Simulation summary

Q: What does r2SCAN meta-GGA give for Co1 Ir4 V4 (I4/mmm)?
A: The mean Bader basin volume V$_{Bader}$ of V is 10.2 Å^3, the mean Bader basin volume V$_{Bader}$ of Co is 10.3 Å^3 and the mean Bader basin volume V$_{Bader}$ of Ir is 17.2 Å^3.